Computed values

| Crystal | Symmetry | System | Theory | Remark | Result |
|---|---|---|---|---|---|
| In₆Pd₄La | I-42m | - | r2SCAN | - | ε″ (interband, 3 eV) 12; ε″ (interband, 5 eV) 5.3 |
| BaBi2B4O10 | P21/c | (010) surface, ending in half a plane of O over O, BaBO2, B, BO, Bi, O, Bi, BO, 2 O, 2 O, BO, Bi, O, Bi, BO, B, BaBO2, O and 4 O, from the bulk band edges | r2SCAN | - | surface electron affinity 2.56 eV |
| V₂Cu₂CaO₈ | P2₁/c | - | r2SCAN+U | - | largest local spin moment inside an integration sphere 0.71 μB; ΔE (lowest non-altermagnetic order minus lowest altermagnetic order) -0.1 meV per magnetic atom |
| 1L-MoS₂ with an a-Be₂Y₂O₅ overlayer | - | - | r2SCAN with hybrid band edges | a learned potential made the glass; this method failed its lab check | ΔE_c (Be₂Y₂O₅ minus MoS₂) 3.747 eV; ΔE_v (barrier for holes from MoS₂ into Be₂Y₂O₅) 0.743 eV |
| Ti/Cd₂SeTe (110) stack | - | - | r2SCAN with HSE06 band edges | this method failed a lab check: a barrier's change between two contacts on one III–V crystal; this method failed a lab check: a barrier's change between two nitrides or other such compounds on Si or Ge | n-type Schottky barrier -0.46 eV; p-type Schottky barrier 1.55 eV |
| RhTi₂ | I4/mmm | 300 K | r2SCAN | - | wavenumber below which vibrational modes carry 50% of the heat current 123 cm-1; wavenumber below which vibrational modes carry 90% of the heat current 235 cm-1 |
| pyrochlore Bi₂Ir₂O₇ (110)/zinc-blende ZnTe (110) interface | - | - | r2SCAN+rVV10 | - | shortest interfacial contact distance 1.88 angstrom; interfacial dipole 0.52 eV |
| ZrTe₃(001) slab | P2₁/m | top layer 2 Te, then Zr | r2SCAN+rVV10 | - | cleavage energy E_cl 24.4 meV/Å^2; average surface stress (f_xx + f_yy)/2 (positive in tension) -0.5 N/m |